| Compound | Symmetry | Method | Result |
|---|---|---|---|
| Nb3HTe2 | Imm2 | r²SCAN+rVV10 | degree of current spin polarization (negative when minority-spin dominated) 0.0 %; vF (rms) 3.99 10⁵ m/s; smallest principal plasma frequency 1.42 eV; resistivity × mean free path (ρλ) 20.1 10⁻¹⁶ Ω m²; ρ0λ along the optimal transport axis 14.1 10⁻¹⁶ Ω m²; ρ0λ along the worst transport axis 73.9 10⁻¹⁶ Ω m² |
| LaRuH4 | Cmcm | r²SCAN+rVV10 | degree of current spin polarization (negative when minority-spin dominated) 0.0 %; vF (rms) 4.40 10⁵ m/s; smallest principal plasma frequency 1.11 eV; resistivity × mean free path (ρλ) 24.7 10⁻¹⁶ Ω m²; ρ0λ along the optimal transport axis 10.7 10⁻¹⁶ Ω m²; ρ0λ along the worst transport axis 105.6 10⁻¹⁶ Ω m² |
| tetragonal As2Co2Cs | No. 139 | DFT-r2SCAN | degree of current spin polarization (negative when minority-spin dominated) 0.0 % |
| trigonal B2Ir2Sc | No. 144 | DFT-r2SCAN | degree of current spin polarization (negative when minority-spin dominated) 0.0 %; smallest principal plasma frequency 1.73 eV; plasma frequency maximized over polarization directions 2.10 eV; resistivity × mean free path (ρλ) 27.6 10⁻¹⁶ Ω m²; ρ0λ along the optimal transport axis 22.5 10⁻¹⁶ Ω m²; ρ0λ along the worst transport axis 31.2 10⁻¹⁶ Ω m² |
| hexagonal B2Ir3U | No. 191 | DFT-r2SCAN | degree of current spin polarization (negative when minority-spin dominated) 0.0 %; smallest principal plasma frequency 2.26 eV; plasma frequency maximized over polarization directions 5.89 eV; resistivity × mean free path (ρλ) 17.8 10⁻¹⁶ Ω m²; ρ0λ along the optimal transport axis 7.8 10⁻¹⁶ Ω m²; ρ0λ along the worst transport axis 48.9 10⁻¹⁶ Ω m² |
| tetragonal AlHLi | No. 123 | r²SCAN+rVV10 | degree of current spin polarization (negative when minority-spin dominated) 0.0 %; vF (rms) 9.86 10⁵ m/s; smallest principal plasma frequency 1.52 eV; resistivity × mean free path (ρλ) 13.7 10⁻¹⁶ Ω m²; ρ0λ along the optimal transport axis 9.4 10⁻¹⁶ Ω m²; ρ0λ along the worst transport axis 142.3 10⁻¹⁶ Ω m² |
| 1T-rhodium ditelluride | No. 164 | r²SCAN+rVV10 | degree of current spin polarization (negative when minority-spin dominated) 0.0 %; vF (rms) 7.01 10⁵ m/s; smallest principal plasma frequency 4.31 eV; resistivity × mean free path (ρλ) 12.8 10⁻¹⁶ Ω m²; ρ0λ along the optimal transport axis 11.0 10⁻¹⁶ Ω m²; ρ0λ along the worst transport axis 19.4 10⁻¹⁶ Ω m² |
| trigonal CCl2Hf2In3 | No. 164 | r²SCAN+rVV10 | degree of current spin polarization (negative when minority-spin dominated) 0.0 %; vF (rms) 8.46 10⁵ m/s; smallest principal plasma frequency 0.34 eV; resistivity × mean free path (ρλ) 19.8 10⁻¹⁶ Ω m²; ρ0λ along the optimal transport axis 13.3 10⁻¹⁶ Ω m²; plasma frequency maximized over polarization directions 6.08 eV |
| tetragonal Al3Cu | No. 123 | r²SCAN+rVV10 | degree of current spin polarization (negative when minority-spin dominated) 0.0 %; vF (rms) 13.09 10⁵ m/s; smallest principal plasma frequency 8.05 eV; resistivity × mean free path (ρλ) 7.8 10⁻¹⁶ Ω m²; ρ0λ along the optimal transport axis 7.1 10⁻¹⁶ Ω m²; ρ0λ along the worst transport axis 9.9 10⁻¹⁶ Ω m² |
| tetragonal Pd2STh2 | No. 139 | r²SCAN+rVV10 | degree of current spin polarization (negative when minority-spin dominated) 0.0 %; vF (rms) 5.44 10⁵ m/s; smallest principal plasma frequency 0.90 eV; resistivity × mean free path (ρλ) 23.3 10⁻¹⁶ Ω m²; ρ0λ along the optimal transport axis 16.1 10⁻¹⁶ Ω m²; ρ0λ along the worst transport axis 216.5 10⁻¹⁶ Ω m² |
| rhombohedral Nb2PTe2 | No. 166 | r²SCAN+rVV10 | degree of current spin polarization (negative when minority-spin dominated) 0.0 %; vF (rms) 4.98 10⁵ m/s; smallest principal plasma frequency 0.70 eV; resistivity × mean free path (ρλ) 22.0 10⁻¹⁶ Ω m²; ρ0λ along the optimal transport axis 14.9 10⁻¹⁶ Ω m²; ρ0λ along the worst transport axis 457.1 10⁻¹⁶ Ω m² |